Computed values

Q: What does an optimally tuned hybrid (PBE-based) give for grossular garnet Ca3Al2Si3O12?
A: The offset of the lowest direct gap above the band gap, calculated with the optimally tuned hybrid is 0.00 eV, the tuned percentage of short-range HF exchange is 34.6 % and the Wannier function spread (tuning orbital) is 0.91 Å².

Task: estimate the an optimally tuned hybrid (PBE-based, with a spin-orbit correction) result for Ca3GeS4 in R3m.
Answer: offset of the lowest direct gap above the band gap, calculated with the optimally tuned hybrid 0.00 eV

Q: What does an optimally tuned hybrid (PBE-based, with a spin-orbit correction) give for CsAgH2 in Fd-3m?
A: The offset of the lowest direct gap above the band gap, calculated with the optimally tuned hybrid is 0.00 eV.

Q: What does an optimally tuned hybrid (PBE-based, with a spin-orbit correction) give for NaHg2ScO4 in C2/m?
A: The offset of the lowest direct gap above the band gap, calculated with the optimally tuned hybrid is 0.31 eV.

Q: What does an optimally tuned hybrid (PBE-based, with a spin-orbit correction) give for SrZnVN3 in Cc?
A: The offset of the lowest direct gap above the band gap, calculated with the optimally tuned hybrid is 0.14 eV.

Q: What does an optimally tuned hybrid (PBE-based, with a spin-orbit correction) give for BiCdO2Cl in P2_1/m?
A: The offset of the lowest direct gap above the band gap, calculated with the optimally tuned hybrid is 0.13 eV.

Q: What does an optimally tuned hybrid (PBE-based) give for antifluorite Li2O?
A: The offset of the lowest direct gap above the band gap, calculated with the optimally tuned hybrid is 0.54 eV, the tuned percentage of short-range HF exchange is 34.8 % and the Wannier function spread (tuning orbital) is 0.93 Å².

Q: What does an optimally tuned hybrid (PBE-based, with a spin-orbit correction) give for LiBeAs in P4/nmm?
A: The offset of the lowest direct gap above the band gap, calculated with the optimally tuned hybrid is 0.33 eV.

Task: estimate the an optimally tuned hybrid (PBE-based, with a spin-orbit correction) result for SrPbO3 in R3c.
Answer: offset of the lowest direct gap above the band gap, calculated with the optimally tuned hybrid 0.00 eV

Task: estimate the an optimally tuned hybrid (PBE-based, with a spin-orbit correction) result for cubic perovskite RbMgF3.
Answer: offset of the lowest direct gap above the band gap, calculated with the optimally tuned hybrid 0.05 eV

Task: estimate the an optimally tuned hybrid (PBE-based, with a spin-orbit correction) result for SrH2 in Fm-3m.
Answer: offset of the lowest direct gap above the band gap, calculated with the optimally tuned hybrid 2.42 eV

Task: estimate the an optimally tuned hybrid (PBE-based, with a spin-orbit correction) result for Ca2CdP2 in Cmc2_1.
Answer: offset of the lowest direct gap above the band gap, calculated with the optimally tuned hybrid 0.00 eV

Q: What does an optimally tuned hybrid (PBE-based, with a spin-orbit correction) give for RbLiMoO4 in P213?
A: The offset of the lowest direct gap above the band gap, calculated with the optimally tuned hybrid is 0.01 eV.

Task: estimate the an optimally tuned hybrid (PBE-based, with a spin-orbit correction) result for wurtz-kesterite Li2ZnGeSe4.
Answer: offset of the lowest direct gap above the band gap, calculated with the optimally tuned hybrid 0.13 eV

Task: estimate the an optimally tuned hybrid (PBE-based, with a spin-orbit correction) result for elpasolite Cs2KScCl6 in Fm-3m.
Answer: offset of the lowest direct gap above the band gap, calculated with the optimally tuned hybrid 0.00 eV

Q: What does an optimally tuned hybrid (PBE-based, with a spin-orbit correction) give for CdInAlSe4 in I-4?
A: The offset of the lowest direct gap above the band gap, calculated with the optimally tuned hybrid is 0.00 eV.